Calculated properties

We ran r2SCAN on alpha-Mg₂P₂O₇ and found that its unit cell volume (Z = 4) is 478.7 Å³ and its volume per atom is 10.88 Å³.
We ran r2SCAN on ScHfMo₄ (F4̄3m) and found that its unit cell volume (Z = 4) is 431.1 Å³.
When Sr₄AsBiO (I4mm) is calculated with PBEsol, the unit cell volume (Z = 2) is 406.7 Å³.
When Y2As (P4/nmm) is calculated with PBEsol, the unit cell volume (6 atoms) is 143.1 Å³.
We ran r2SCAN on YAu₄In (Cmmm) and found that its unit cell volume (Z = 2) is 237.1 Å³.
We ran r2SCAN+SOC on CsCl-type RhIn and found that its unit cell volume (2 atoms) is 33.07 Å³.
When LaY₂Co₄Ga₂ (C2/m) is calculated with r2SCAN, the unit cell volume is 337.4 Å³, the number of atoms in the cell is 18 and the volume per atom is 18.74 Å³.
When In₄PAsSb₂ (I4̄2m) is calculated with PBEsol, the unit cell volume is 977.3 Å³ and the number of formula units Z is 4.
We ran PBE+D3(BJ) on trigonal Te (P3₁21) and found that its unit cell volume (3 atoms) is 95.21 Å³.
We ran r2SCAN on GaAlO₃ (Pna2₁) and found that its unit cell volume is 384.4 Å³ and its number of formula units Z is 8.
When TiAl3-type TaGa₃ is calculated with r2SCAN, the unit cell volume is 124.5 Å³, the number of atoms in the cell is 8 and the volume per atom is 15.56 Å³.
We ran HSE06+D3 on TiClI₃ (P6₃mc) (remark: doubtful: two programs disagree under rev-vdW-DF2) and found that its unit cell volume is 449.4 Å³ and its number of formula units Z is 2.
We ran GFN1-xTB (tight binding) on Ge (Ia-3) and found that its unit cell volume (16 atoms) is 361.1 Å³.
We ran r2SCAN on Y₉AlGe₃S₂₁ (R3) and found that its unit cell volume (hexagonal axes) is 4362 Å³ and its number of atoms in the cell is 204.
When MnPd₃O₆ (Cmmm) is calculated with HSE06, the unit cell volume (Z = 2) is 219.7 Å³.
When α-ZrSi (Pnma) is calculated with PET-OMat (a learned potential that was trained on PBE), at its own relaxed structure and not DFT's, the unit cell volume (8 atoms) is 141.8 Å³.